DFT-r2SCAN gives Yb2Pt intermetallic (space group No. 62) a width of the photon-energy range with hyperbolic dispersion of 0.00 eV and an average interband dielectric loss factor ε″ over the 800–2500 nm band of 37.
DFT-r2SCAN predicts that MgHfIr2 intermetallic (space group No. 123) has a width of the photon-energy range with hyperbolic dispersion of 0.00 eV and an average interband dielectric loss factor ε″ over the 800–2500 nm band of 40.
r²SCAN+rVV10 predicts that Sr2SnBiN (space group P4/mmm) has a width of the photon-energy range with hyperbolic dispersion of 0.00 eV and an average interband dielectric loss factor ε″ over the 800–2500 nm band of 27.
DFT-r2SCAN gives La4CuGa3 intermetallic (space group No. 123) a width of the photon-energy range with hyperbolic dispersion of 0.00 eV and an average interband dielectric loss factor ε″ over the 800–2500 nm band of 37.